With rev-vdW-DF2, we obtain for CdAlSbTe (space group R3m) a magnetic moment of 0.00 μB/formula unit. With r²SCAN, we obtain for V5Ge2B (space group I4/mcm) a magnetic moment of 0.00 μB/formula unit. With GGA-PBEsol, we obtain for FePt2Ni (space group P4/mmm) a magnetic moment of 4.58 μB/formula unit. With r²SCAN, we obtain for Cr2Pd9Au (space group P4/mmm) a magnetic moment of 0.00 μB/formula unit. With r²SCAN, we obtain for LiAg14In (space group I4/mmm) a magnetic moment of 0.00 μB/formula unit. Calculations on K2O (space group Fm-3m) with HSE06+D3 yield a magnetic moment of 0.00 μB/formula unit. With GGA-PBE, we obtain for V3Mn3B2C (space group P-62m) a magnetic moment of 0.00 μB/formula unit. Calculations on Y2TiNbGe2 (space group P-4m2) with HSE (remark: other calculations of this phase find no net moment) yield a magnetic moment of 0.57 μB/formula unit.